First-principles data

According to r2SCAN meta-GGA, the (100) surface of U2Ir2Sn in P4/mbm (ending in Ir over U) has an electron work function of 3.9 eV.